DFT results

## Pb2SnSe2Te [#44]
PBEsol results
volume of the unit cell: 350.8 Å³
number of atoms in the cell: 12

## CaCu5-type YCu5 [#191]
r2SCAN results
volume of the unit cell: 87.24 Å³
number of atoms in the cell: 6

## BaMg4Si3 [#123]
r2SCAN results
volume of the unit cell: 182.6 Å³
number of atoms in the cell: 8
volume per atom: 22.82 Å³

## In2NSb [#160]
vdW-DF-C09 results
volume of the unit cell (hexagonal axes, 12 atoms): 291.3 Å³
volume per atom: 24.28 Å³

## AlYO3 [#156]
r2SCAN results
volume of the unit cell (Z = 1): 60.93 Å³

## BiBO3 (bismuth orthoborate) [#5]
r2SCAN+rVV10 results
volume of the unit cell (20 atoms): 255.4 Å³

## TiCuGe [#139]
r2SCAN+rVV10 results
volume of the unit cell: 171.8 Å³
number of atoms in the cell: 12

## Sc3TiBi2P2 [P3m1]
r2SCAN results
volume of the unit cell: 172.0 Å³
number of atoms in the cell: 8

## RbCoBr3 [#140]
r2SCAN+rVV10 results
volume of the unit cell (Z = 4): 548.4 Å³

## Al3GaO6 [#146]
PET-OMat-S (machine-learned potential) results
volume of the unit cell (hexagonal axes): 272.2 Å³
number of formula units Z: 3
volume per atom: 9.073 Å³

## Mn3Sn [P63/mmc]
PET-OMat-S (machine-learned potential) results
volume of the unit cell: 104.8 Å³
number of formula units Z: 2

## FeCo2 [#164]
PET-OMat-S (machine-learned potential) results
volume of the unit cell (Z = 1): 33.48 Å³
volume per atom: 11.16 Å³

## YScP2 [#166]
LDA results
volume of the unit cell (hexagonal axes, 12 atoms): 233.6 Å³

## Y2ZnSe4 spinel
PET-OMAD-S (machine-learned potential) results
volume of the unit cell: 1462 Å³
number of formula units Z: 8

## K2SrSnS4 [I-42m]
SevenNet-0+D3(BJ) (machine-learned potential) results
volume of the unit cell (Z = 2): 416.3 Å³

## Fe5RhSi2 [#115]
r2SCAN results
volume of the unit cell (Z = 1): 92.80 Å³

## RbCaAs [P4/nmm]
r2SCAN+rVV10 results
volume of the unit cell: 206.3 Å³
number of formula units Z: 2

## ScPt2Ga4 [#166]
vdW-DF3-opt2 results
volume of the unit cell (hexagonal axes): 350.1 Å³
number of atoms in the cell: 21

## MgSnO3 [Pm-3m]
SCAN results
volume of the unit cell: 63.02 Å³
number of formula units Z: 1

## In2O3 (indium sesquioxide) [#12]
SevenNet-l3i5 (machine-learned potential) results
volume of the unit cell (20 atoms): 275.8 Å³

## β-TiPt
r2SCAN results
volume of the unit cell: 31.69 Å³
number of atoms in the cell: 2

## Na3LuSb2 [P42/nmc]
r2SCAN results
volume of the unit cell (12 atoms): 375.2 Å³

## Ge2SnS4 [#12]
HSE06 results
remark: doubtful: it relaxed to a cell whose proportions differ from the given one's by over 8%
volume of the unit cell: 319.4 Å³
number of formula units Z: 2

## RuSe2 (ruthenium diselenide) [#136]
r2SCAN results
volume of the unit cell (Z = 2): 121.8 Å³
volume per atom: 20.31 Å³